[r²SCAN] Ba₄GaTaO₈ in Cmmm, temperature: 300 K: κ_lat (a axis) = 4.8 W m-1 K-1, κ_ph ∥ b = 3.6 W m-1 K-1, κ_lat (c axis) = 4.6 W m-1 K-1